DFT results

crystal, symmetry, system, method, γ_surf [J/m²]
ordered GaSe0.5S0.5 (0001) surface, P-3m1, "outermost layer Se, subsurface Ga", r2SCAN+rVV10, 0.1
Ta6C3N (10-14) surface, R3, -, r²SCAN, 2.9
Aurivillius-phase bismuth calcium niobate (111) surface, -, -, r2SCAN+rVV10, 1.1
NiPdSi2 (11-1) surface, P2_1/m, ISPIN = 1, r²SCAN, 1.5